{"compound": "Ni3AuO", "space_group": "#221", "method": "PET-MAD-S 1.6 (machine-learned potential)", "conventional cell volume (Z = 1) [Å³]": 56.25}
{"compound": "RbLiZnS2", "space_group": "#119", "method": "PET-MAD-S 1.6 (machine-learned potential)", "volume of the conventional unit cell (Z = 2) [Å³]": 216.9}